## Ni9O10 in P-1
HSE06 results
theoretical band gap E<sub>g</sub>: 1.8 eV

## In<sub>4</sub>Ga<sub>5</sub>Sn<sub>2</sub> in P2/m
r²SCAN results
bare Drude plasma energy: 6.75 eV
minimum unscreened plasma energy over polarizations: 6.55 eV
lowest bulk plasmon energy: 12.48 eV
plasmonic quality factor −ε<sub>1</sub>/ε<sub>2</sub> at 633 nm: 1.8
solar absorptance α<sub>s</sub> (opaque): 14 %
VLT (10 nm film): 13 %

## Sc<sub>3</sub>MgC in P6<sub>3</sub>/mmc
r²SCAN results
ρλ figure of merit along the worst transport axis: 60.4 ×10⁻¹⁶ Ω m²
transport spin polarisation: -53 %

## Li<sub>2</sub>PuSbS<sub>4</sub> in P2/m
r²SCAN results
mean atomic volume: 21 Å^3/atom

## Pr<sub>6</sub>N<sub>3</sub>S<sub>4</sub>Br in Pnma
r²SCAN results
shortest Pr–N bond length: 2.22 angstrom
shortest Pr–S bond length: 2.81 angstrom
shortest Pr–Br bond length: 3.15 angstrom

## Hf<sub>3</sub>Cu<sub>2</sub>Al<sub>3</sub> in Cmcm
r²SCAN results
⟨q<sub>Bader</sub>⟩(Hf): 1.28 e
⟨q<sub>Bader</sub>⟩(Cu): -2.26 e
⟨q<sub>Bader</sub>⟩(Al): 0.23 e

## Y<sub>5</sub>Mg<sub>4</sub>In in P4/mmm
r²SCAN results
remark: metallic, and in good metals electrons carry most of the heat
bulk modulus divided by modulus of rigidity: 1.57
longitudinal acoustic velocity: 4.70 km s⁻¹
transverse sound velocity: 2.76 km s⁻¹
average sound speed v<sub>avg</sub>: 3.06 km s⁻¹
Debye temperature (Θ<sub>D</sub>): 302 K
κ<sub>min</sub>: 0.63 W m⁻¹ K⁻¹

## PrPt in Pnma
r²SCAN results
⟨q<sub>Bader</sub>⟩(Pr): 1.54 e
⟨q<sub>Bader</sub>⟩(Pt): -1.54 e

## CaCN<sub>2</sub>(01-12) [R-3m] with a TaC(100) [Fm-3m] overlayer
r2SCAN+rVV10 results
shortest nearest-neighbor distance across the interface: 2.35 angstrom
interface dipole Δ: 0.926 eV

## Ca<sub>2</sub>AgZnN in P2<sub>1</sub>/m
r²SCAN results
single-crystal elastic constant C11: 71.2 GPa
single-crystal elastic constant C12: 39.4 GPa
single-crystal elastic constant C13: 48.5 GPa
single-crystal elastic constant C22: 78.7 GPa
single-crystal elastic constant C23: 35.3 GPa
single-crystal elastic constant C33: 73.4 GPa

## CuPtSbS<sub>2</sub> in Cmc2<sub>1</sub>
r²SCAN results
average Bader volume of Cu: 13.5 Å3
average Bader volume of Pt: 19.8 Å3
average Bader volume of Sb: 19.5 Å3
average Bader volume of S: 21.5 Å3

## BaAg2SnTe3S in P1
r2SCAN+rVV10 results
centroid of the occupied S 3p PDOS (E<sub>VBM</sub> = 0): -3.50 eV